Computed values

At the r2SCAN+rVV10 shifted to the HSE06 gap level, LaZnInSe₃ (space group Pnma) shows a refractive index at 589 nm (along a) of 3.28, a refractive index at 589 nm (along b) of 3.35 and a refractive index at 589 nm (along c) of 3.33.
According to r2SCAN+rVV10, BiAlO3 (space group R-3) has an electrons per atom (filled shells, O 2p) of 5.1 and a band centre from the valence band top (filled shells, O 2p) of -2.42 eV.
According to PET-OMAD-S (machine-learned potential), PdS (space group P4₂/mmc) has a bulk modulus of 105 GPa.
According to r2SCAN+SOC, holes in AgBiTe₂ (space group R3̄m) (remark: The undoped crystal's own electrons and holes change the coefficient by 10 μV/K or more up to 10²⁰ per cm³ at 300 K, up to 10²⁰ at 600 K and up to 10²¹ at 900 K, and the second set's often at heavier doping and lower temperature too. Those values hang on the overlap, and on giving electrons and holes the same relaxation time. r2SCAN can close a real gap. HSE06 gives these bands a gap of 0.15 eV) has a Seebeck coefficient at 900 K (doping 1e+18 per cm³) of 18 μV/K, a Seebeck coefficient at 900 K (doping 1e+19 per cm³) of 22 μV/K, a Seebeck coefficient at 900 K (doping 1e+20 per cm³) of 62 μV/K and a Seebeck coefficient at 900 K (doping 1e+21 per cm³) of 123 μV/K.
At the r²SCAN level, Ba3Pa2O5N2 (space group I4/mmm) shows an electron effective mass of 4.90 electron masses.
At the HSE level, nickel incorporated on the silver sublattice (NiAg) (site 2 of 2) in Ag₃PSe₄ (space group Pmn2₁) (1/12 substitution) (remark: doubtful: it includes the strain energy of another functional's geometry) shows a substitution energy of -0.18 eV.
At the r²SCAN level, SrZrO₃ (space group P4/mbm) shows an electron Frohlich coupling of 2.78, an electron polaron binding of 179 meV, a hole Frohlich coupling of 4.52 and a hole polaron binding of 299 meV.
At the r2SCAN+rVV10 level, Sn–Zn–Ga–O glass (27.7 at.% Sn, 5.3 at.% Zn, 2.5 at.% Ga and 64.5 at.% O) (remark: a learned potential made the glass) shows a density of 6.37 g/cm³.
At the r²SCAN level, CsUVO₆ (space group P2₁/c) shows a nearest neighbours (V–O) of 1.61 Å, a nearest neighbours (U–O) of 1.80 Å and a nearest neighbours (Cs–O) of 3.06 Å.
At the r2SCAN+rVV10 level, a P6̄2m Yb₃Si₅(101̄0)/C2/m As₂Te₃(100) junction (remark: this method failed a lab check: work of separation) shows a work of separation of 1.10 J/m².
According to PET-OMAD-S (machine-learned potential), baddeleyite-type HfO₂ ((001)-plane biaxial strain: -0.75%) has an energy relative to the unstrained cell of 1.713 meV/atom and a mean in-plane stress, positive in tension of -3.242 GPa.
At the r²SCAN level, ordered Pt₂Ge₀.₅Si₀.₅ (space group P4/mmm) shows a mean Bader basin volume (Pt) of 19.3 Å³, a mean Bader basin volume (Ge) of 11.4 Å³ and a mean Bader basin volume (Si) of 7.5 Å³.
According to HSE, a (0001) film of CaY₃ (approximately 11 Å in thickness, {0001}-oriented with respect to the parent hexagonal axes) (remark: doubtful: this k-mesh is coarse for a metal) has a work function of 3.13 eV.
At the LDA level, VMn₅Ga₄ (1 1 0) (space group P4/mmm) (4.0 Å slab) (remark: doubtful: it includes the strain energy of another functional's geometry) shows a surface energy of 2.14 J/m².
At the r2SCAN+rVV10 level, LiH₂F₃ (space group Pnma) shows a bulk over shear modulus of 1.94, a longitudinal sound speed of 5.20 km/s, a transverse sound speed of 2.87 km/s, a mean sound speed of 3.20 km/s, a Debye temperature of 478 K and a minimum lattice thermal conductivity of 1.5 W/(m K).
At the r2SCAN shifted to the HSE06 gap level, NaEuFeH6 (space group F-43m) shows an efficiency of an ideal solar cell 0.5 μm thick by direct absorption of 23.3 %.
According to PET-MAD-S 1.6 (machine-learned potential), VPdPt (space group Pmmn) (superlattice with a 2 + 2 repeat) has a shear modulus (Hill average) of 88.22 GPa, a Young's modulus (Hill average) of 231.2 GPa, a Poisson's ratio (Hill average) of 0.310, a longitudinal speed of sound in a polycrystal of 4.843 km/s, a transverse speed of sound in a polycrystal of 2.540 km/s and an elastic Debye temperature of 348.7 K.
At the r2SCAN+rVV10 level, amorphous Zr57Ti22Y21 oxide (remark: a learned potential made the glass) shows a harmonic heat capacity (100 K) of 0.189 J/(g K), a harmonic heat capacity (150 K) of 0.299 J/(g K), a harmonic heat capacity (200 K) of 0.384 J/(g K), a harmonic heat capacity (250 K) of 0.447 J/(g K), a harmonic heat capacity (300 K) of 0.492 J/(g K) and a harmonic heat capacity (400 K) of 0.548 J/(g K).
According to r²SCAN, Ba₅Sn₂As (space group I4/mcm) has a states at the Fermi level per eV per atom of its element (Ba 5d) of 0.047, a states at the Fermi level per eV per atom of its element (Sn 5s) of 0.002, a states at the Fermi level per eV per atom of its element (Sn 5p) of 0.017, a states at the Fermi level per eV per atom of its element (As 4s) of 0.001 and a states at the Fermi level per eV per atom of its element (As 4p) of 0.004.
At the r2SCAN-L level, CaPdSn₂ (space group Cmcm) shows a density of states within about 0.2 eV of the Fermi level of 0.353 states/eV per atom.
According to r2SCAN+U, KFe(SeO₃)₂ (space group R3̄) has a magnetic moment of 0.00 μB per atom.
According to LDA, MnNF (space group Pmn2₁) has a density of states within about 0.2 eV of the Fermi level of 0.514 states/eV per atom and a largest spin moment on one atom of 1.826 μB.
According to r²SCAN, Ag₅Au₄Al₂ (space group P2/m) has a resistivity times mean free path along worst axis of 18.6 ×10⁻¹⁶ Ω m².
According to r2SCAN-L, Hf₄FeZn (space group P4/mmm) has a density of states within about 0.2 eV of the Fermi level of 0.572 states/eV per atom.